Simulation summary

Q: What does r2SCAN give for YbRhAl [Pnma]?
A: The shear modulus is 36.1 GPa, the Young's modulus is 96.7 GPa, the Poisson ratio is 0.34, the density is 8.98 g/cm³, the hydrostatic bulk modulus is 101 GPa and the universal anisotropy index is 0.34.

Task: estimate the r2SCAN result for Zr2Pd3In [P-3m1].
Answer: shear modulus 35.7 GPa, Young's modulus 98.8 GPa, Poisson ratio 0.38, density 9.33 g/cm³, hydrostatic bulk modulus 139 GPa and universal anisotropy index 0.62

Q: What does r2SCAN give for tetragonal Hf₅H₄S₂ [I4/mmm]?
A: The shear modulus is 67 GPa and the Young's modulus is 169 GPa.

Measurements on Th2SbN2 (I4/mmm) find a density of 9.17 g/cm³ ((Na0.25Bi0.75)2O2Cl type, X-ray density).
Q: What does r2SCAN give for tetragonal Th₂SbN₂ [I4/mmm]?
A: The shear modulus is 37.3 GPa, the Young's modulus is 96.2 GPa, the Poisson ratio is 0.29, the density is 8.94 g/cm³, the hydrostatic bulk modulus is 73.5 GPa and the universal anisotropy index is 1.7.

Q: What does r²SCAN+U give for NiSnO3 [R-3]?
A: The shear modulus is 82.9 GPa, the Young's modulus is 216 GPa, the Poisson ratio is 0.30, the density is 6.71 g/cm³, the hydrostatic bulk modulus is 181 GPa and the universal anisotropy index is 0.07.

Task: estimate the r2SCAN result for orthorhombic Ta₅Ru₆Pt [Immm].
Answer: shear modulus 101 GPa, Young's modulus 271 GPa, Poisson ratio 0.34, density 15.2 g/cm³, hydrostatic bulk modulus 276 GPa and universal anisotropy index 0.19

Q: What does r²SCAN+U give for CoMn3O8 [P63mc]?
A: The shear modulus is 90.8 GPa, the Young's modulus is 229 GPa, the Poisson ratio is 0.26, the density is 4.94 g/cm³, the hydrostatic bulk modulus is 156 GPa and the universal anisotropy index is 0.11.

Task: estimate the r2SCAN result for cubic Li₃Tl [Fm3̄m].
Answer: shear modulus 14.6 GPa, Young's modulus 36.8 GPa, Poisson ratio 0.26, density 5.11 g/cm³, hydrostatic bulk modulus 25.2 GPa and universal anisotropy index 3.5

Task: estimate the r²SCAN+rVV10 result for cubic La₆In₂ON [Fm3̄m].
Answer: shear modulus 44.2 GPa, Young's modulus 110 GPa, Poisson ratio 0.24, density 6.89 g/cm³, hydrostatic bulk modulus 72.0 GPa and universal anisotropy index 0.02

Q: What does r2SCAN give for Ba2Mg4Sn3Sb [P-4m2]?
A: The shear modulus is 24.4 GPa, the Young's modulus is 61.1 GPa, the Poisson ratio is 0.25, the density is 4.79 g/cm³, the hydrostatic bulk modulus is 40.9 GPa and the universal anisotropy index is 0.13.

Task: estimate the r2SCAN result for orthorhombic Pt₆Cu₅Si [Cmmm].
Answer: shear modulus 65.0 GPa, Young's modulus 177 GPa, Poisson ratio 0.36, density 15.6 g/cm³, hydrostatic bulk modulus 217 GPa and universal anisotropy index 1.8

Q: What does r2SCAN give for monoclinic La₂AgS₄ [P2₁/c]?
A: The shear modulus is 25.9 GPa, the Young's modulus is 68.8 GPa, the Poisson ratio is 0.33, the density is 5.24 g/cm³, the hydrostatic bulk modulus is 66.5 GPa and the universal anisotropy index is 0.46.